Simulation summary

Calculations on Y3PdCu2 (Cmmm, #65) with r2SCAN yield an energy above hull of 34 meV/atom, a cohesive energy of 4.48 eV/atom, a states at Fermi level of 0.64 per eV per atom, an unenhanced Sommerfeld coefficient of 9.00 mJ/(mol K²) and a density of 6.59 g/cm³.